Computed values

Compound, Space group, Case, Functional, Remark, Result
tetragonal ruthenium silver arsenide (RuAgAs), P4/nmm, -, r2SCAN, -, L* (CIELAB colour) 80; a* -5; CIE b* 12; metric chroma C*_ab 13
tetragonal Ba2RhSbN, P4/mmm, -, r2SCAN+rVV10, -, main component V_zz of the EFG tensor at Ba 12.8 ×10²¹ V/m²; EFG asymmetry parameter η at the Ba site 0.30; magnitude of the Ba quadrupole coupling constant 72.8 MHz; Ba NQR frequency ν_NQR (highest line) 37.0 MHz; main component V_zz of the EFG tensor at Rh -16.9 ×10²¹ V/m²; EFG asymmetry parameter η at the Rh site 0.00
K2CaMgF6, Fm-3m, -, HSE06+BSE, -, E_B of the lowest-lying direct exciton 1.578 eV; index of refraction n at a wavelength of 589 nm accounting for electron-hole attraction 1.482
hexagonal perovskite rubidium nickel chloride, -, -, r2SCAN+U, -, 4p orbital population per Rb atom (occupied states) 6.0; DOS-weighted average of E − E_VBM over occupied Rb 4p states -8.90 eV; 3d orbital population per Ni atom (occupied states) 8.3; DOS-weighted average of E − E_VBM over occupied Ni 3d states -2.92 eV; 3p orbital population per Cl atom (occupied states) 5.6; DOS-weighted average of E − E_VBM over occupied Cl 3p states -1.65 eV
monoclinic HfZr2Ni2Pd2Sb4, Pm, -, r2SCAN, -, main component V_zz of the EFG tensor at Hf -13.1 ×10²¹ V/m²; EFG asymmetry parameter η at the Hf site 0.88; magnitude of the Hf quadrupole coupling constant 1066 MHz; Hf NQR frequency ν_NQR (highest line) 209 MHz
trigonal intermetallic Fe2Co3Ga, P-3m1, under biaxial strain of +3% in the (0001) plane, LDA, -, mean density of states in a window of roughly ±0.4 eV centred on E_F 0.816 states/eV per atom; spin polarisation of the electronic states near the Fermi level -49.54 %; maximum local spin moment 2.661 μ_B
tetragonal BaSrCu2Se2F2, P4mm, vanadium substituting for copper, r2SCAN with HSE06 band edges, -, zero-phonon transition energy for hole capture by the q = 0 defect 1.57 eV; Franck–Condon relaxation energy on hole trapping by the 0 charge state 0.41 eV; mean phonon energy ħω for hole capture at q = 0 18 meV; lower-bound estimate of the Huang–Rhys parameter S for hole trapping in charge state 0 22.6; classical hole capture barrier from the configuration coordinate diagram (initial charge 0) 0.83 eV; PL peak position for radiative hole capture by the 0 charge state 1.16 eV
"rhombohedral BaTiO3(11-20)/AlInP2(100) [zincblende (110)] stack, fit 3", -, -, r2SCAN+rVV10, -, ideal work of separation 1.31 J m-2; shortest interatomic distance across the interface 1.78 Å; interfacial dipole energy -1.90 eV
monoclinic Hg3Cd4Te6I2, Cm, -, r2SCAN+rVV10, -, modulus of elasticity in shear 9.7 GPa; elastic modulus (E) 25.9 GPa
rocksalt magnesium sulfide(100) surface, Fm-3m, -, r2SCAN+rVV10, -, E_vac − E_VBM 5.7 eV
hexagonal intermetallic Co3Ni(10-10) surface, P6_3/mmc, -, r2SCAN, -, surface energy per unit area 2.4 J m-2
Ba2SrGa2As4, C2/m, -, r2SCAN+rVV10, -, average QTAIM atomic volume of Ba 29.1 Å³; average QTAIM atomic volume of Sr 18.8 Å³; average QTAIM atomic volume of Ga 17.2 Å³; average QTAIM atomic volume of As 34.8 Å³
hexagonal sodium technetium hydride (Na2TcH9), P-62m, -, r2SCAN, -, average QTAIM atomic volume of Na 9.6 Å³; average QTAIM atomic volume of Tc 12.6 Å³; average QTAIM atomic volume of H 8.6 Å³
CuPtF6, P-1, "(01-1) surface, ending in half a plane of F over half a plane of F and 2 F", r2SCAN, -, depth of empty surface states below the conduction band minimum 0.64 eV; direction-averaged surface stress (tensile positive) 1.4 N/m
tetragonal Be16Ge8Si7CP32, I-4, -, r2SCANh, -, cell volume per atom 17 Å^3/atom
low-cristobalite gallium phosphate, -, conduction-band electrons, HSE06 + spin-orbit coupling, -, Seebeck coefficient at 900 K and a carrier concentration of 1e+18 cm⁻³ -553 uV/K; Seebeck coefficient at 900 K and a carrier concentration of 1e+19 cm⁻³ -356 uV/K; Seebeck coefficient at 900 K and a carrier concentration of 1e+20 cm⁻³ -171 uV/K
SrSc2F8, C2/m, "Li on Sr's site, in the growth that favours it most", r2SCAN with HSE06 band edges, further charges may be stable, energy of formation for net charge 0 with the electron chemical potential at the VBM 1.10 eV; energy of formation for net charge -1 with the electron chemical potential at the VBM 3.78 eV
trigonal bismuth tin tantalum oxide (BiSnTaO6), P-31c, -, r2SCAN shifted to the HSE06 gap, -, long-wavelength refractive index 2.19; high-frequency relative permittivity 4.80; n at 589 nm 2.27; zero-frequency electronic birefringence Δn(0) 0.048; birefringence at a wavelength of 589 nm 0.044; Abbe no. 22
rhombohedral MgCoTi(PO4)3, R3c, -, r2SCAN+U, -, net spin moment 0.0 μ_B/atom
Hf5ZrN5, C2/m, -, r2SCAN, -, d_NN(Hf–N) 2.20 Å; d_NN(Zr–N) 2.27 Å
MgGa2Sn2, P4/mbm, -, r2SCAN, -, L* (CIELAB colour) 93; a* 0.00; CIE b* -1; metric chroma C*_ab 1
tetragonal scandium zirconium telluride (ScZr4Te4), I4/m, -, r2SCAN+rVV10, -, cell volume per atom 25 Å^3/atom
tetragonal intermetallic BaNiAuSn2, P4/nmm, Sn-119 Mossbauer data, r2SCAN, -, mean IS (vs. CaSnO3 or SnO2) 1.97 mm/s
Al4NP2As, P3m1, -, mBEEF, doubtful: it includes the strain energy of another functional's geometry, heat of formation -0.7 eV/atom